Computed values

According to PBEsol, Li1 Pt7 [No. 225] has a volume of the unit cell of 464.7 Å³, a number of atoms in the cell of 32 and a volume per atom of 14.52 Å³.
According to optB88-vdW, Nb₂GeC MAX phase has a volume of the unit cell of 117.6 Å³ and a number of formula units Z of 2.
According to r2SCAN, Cd1 S4 W1 [No. 88] has a volume of the unit cell of 650.1 Å³ and a number of formula units Z of 4.
According to PBEsol, Zr3N2 [R-3m] has a volume of the unit cell (hexagonal axes, 15 atoms) of 213.0 Å³ and a volume per atom of 14.20 Å³.